| formula | symmetry | method | electron effective mass m* [mₑ] |
|---|---|---|---|
| trigonal AcPdTaO$_{6}$ | P$\bar{3}$1c, #163 | r2SCAN | 3.60 |
| tetragonal CaAgSeF | P4/nmm, #129 | r2SCAN | 0.32 |
| triclinic Zn$_{2}$HgSe$_{3}$ | P1, #1 | HSE06 | 0.14 |
| orthorhombic RbV$_{2}$O$_{4}$(IO$_{3}$)$_{3}$ | Ima2, #46 | r2SCAN | 5.10 |